First-principles data

Compound & Symmetry & Method & Remark & Result \\
\hline
NaDy2TaO6 & R3 & r2SCAN+rVV10 & - & unit cell volume (hexagonal axes) 395.1 Å³; number of formula units Z 3 \\
VAgGa & P4/nmm & r²SCAN & - & cell volume (6 atoms) 90.86 Å³ \\
Rb$_{2}$OsO$_{2}$F$_{4}$ & C2/m, monoclinic & PBEsol & - & conventional cell volume (18 atoms) 295.6 Å³; volume per atom 16.42 Å³ \\
GaAl$_{5}$O$_{9}$ & P3c1, trigonal & r²SCAN & - & volume of the unit cell (30 atoms) 260.4 Å³ \\
Y$_{2}$HfP$_{3}$ & I4/mmm, tetragonal & revTPSS & - & unit cell volume (Z = 2) 247.6 Å³ \\
Al4P3As & Amm2 & r2SCAN+D4 & - & unit cell volume (16 atoms) 334.6 Å³; volume per atom 20.92 Å³ \\
BaRh$_{4}$B$_{4}$ & P4$_{2}$/n, tetragonal & PBE & - & unit cell volume (18 atoms) 239.9 Å³ \\
Ni$_{3}$Pb$_{2}$S$_{2}$ & I2$_{1}$3, cubic & PBE & - & cell volume V 532.8 Å³; number of atoms in the cell 28 \\
orthorhombic dicobalt phosphide & - & PBEsol & - & unit cell volume (Z = 4) 122.6 Å³ \\
Ba$_{6}$NO$_{3}$F$_{2}$ & C2/m, monoclinic & SevenNet-0 (machine-learned potential) & - & unit-cell volume (24 atoms) 559.3 Å³ \\
C3H5AuIN & P21/m & r2SCAN+D3(BJ) & - & volume of the unit cell (22 atoms) 320.0 Å³ \\
strontium thiogallate & I422, tetragonal & HSE06 & - & unit cell volume (14 atoms) 332.3 Å³; volume per atom 23.73 Å³ \\
AlSbSe2Te & P3m1 & r2SCAN+D3(BJ) & - & unit cell volume 127.7 Å³; number of formula units Z 1; volume per atom 25.54 Å³ \\
K$_{3}$LiRhO$_{4}$ & C2/c, monoclinic & r²SCAN & - & unit cell volume (36 atoms) 579.2 Å³; volume per atom 16.09 Å³ \\
CuCo$_{5}$ & P-62m, hexagonal & mBEEF & - & volume of the conventional unit cell 64.28 Å³; number of atoms in the cell 6 \\
AgBe71 & P-62m, hexagonal & r²SCAN & - & unit cell volume 581.8 Å³; number of atoms in the cell 72 \\
CsYCu$_{2}$OI$_{4}$ & P2/m, monoclinic & r²SCAN & - & cell volume V 2338 Å³; number of atoms in the cell 72; volume per atom 32.47 Å³ \\
Mn$_{2}$RhIn & F-43m, cubic & PET-OMat-S (machine-learned potential) & not the ground state & unit cell volume 250.0 Å³; number of atoms in the cell 16; volume per atom 15.62 Å³ \\
L21 MnFe$_{2}$Si & - & PET-OMat-S (machine-learned potential) & - & unit cell volume 173.7 Å³; number of formula units Z 4 \\
InBAlN3 & P21 & PBEsol & - & volume of the conventional unit cell 118.7 Å³; number of atoms in the cell 12 \\
chromium gallium carbide & P6$_{3}$/mmc, hexagonal & LAK & - & conventional cell volume (Z = 2) 99.28 Å³ \\
In2Te & C2/m & PBEsol & - & conventional cell volume 353.2 Å³; number of atoms in the cell 12; volume per atom 29.44 Å³ \\
Ba$_{2}$Al$_{2}$O$_{5}$ & C2/m, monoclinic & r2SCAN+D3(BJ)-ATM & - & volume of the conventional unit cell (18 atoms) 252.0 Å³; volume per atom 14.00 Å³ \\
V$_{5}$Co$_{4}$Ge$_{4}$ & P-43m, cubic & r²SCAN & - & volume of the conventional unit cell 174.1 Å³; number of formula units Z 1 \\
niningerite (magnesium sulfide) & - & B3LYP & - & cell volume V 144.4 Å³; number of atoms in the cell 8; volume per atom 18.05 Å³ \\
AgCd$_{2}$AlS$_{4}$ & I-42m, tetragonal & r2SCANh & - & conventional cell volume 371.5 Å³; number of atoms in the cell 16 \\
Na$_{2}$IrNi & R3m, rhombohedral & HSE06+D3(BJ) & - & cell volume V (hexagonal axes) 206.0 Å³; number of formula units Z 3; volume per atom 17.16 Å³ \\
WHfSi$_{2}$ & Imm2, orthorhombic & PBEsol & - & cell volume 126.5 Å³; number of atoms in the cell 8; volume per atom 15.81 Å³ \\
AuSbS$_{2}$ & P4mm, tetragonal & PBE+D3(BJ) & - & unit cell volume 86.10 Å³; number of atoms in the cell 4; volume per atom 21.52 Å³ \\
CsHO & Cmc2$_{1}$, orthorhombic & r²SCAN & - & volume of the conventional unit cell (Z = 4) 222.6 Å³ \\
α-cristobalite silica & P4$_{1}$2$_{1}$2, tetragonal & Vashishta (force field) & - & unit cell volume 162.5 Å³; number of formula units Z 4 \\
AgGeCl$_{3}$ & R-3, rhombohedral & PBE & - & unit cell volume (hexagonal axes, 30 atoms) 822.0 Å³ \\